Computed values

| crystal | symmetry | case | method | result |
|---|---|---|---|---|
| Cs1 F5 Hg2 | Immm, orthorhombic | - | r2SCAN | calculated band gap 2.01 eV |
| Ba2 Cu2 S5 Th1 | C2/m, monoclinic | - | r2SCAN | electron effective mass along [010] 0.50 m0; electron effective mass along a direction 4° from [101̄] 0.54 m0; electron effective mass me* at 22° from the (001) normal 1.3 m0 |
| Ag2BeGeSe4 | I-4 | holes | HSE06 + SOC | Seebeck coefficient at 600 K and a carrier concentration of 1e+18 cm⁻³ 626 μV/K; Seebeck coefficient at 600 K and a carrier concentration of 1e+19 cm⁻³ 431 μV/K; Seebeck coefficient at 600 K and a carrier concentration of 1e+20 cm⁻³ 256 μV/K; Seebeck coefficient at 600 K and a carrier concentration of 1e+21 cm⁻³ 131 μV/K |
| Ga3 Ge2 Pd1 Y3 | P6̄2m, hexagonal | - | r2SCAN | density of electronic states at εF 0.38 per eV per atom |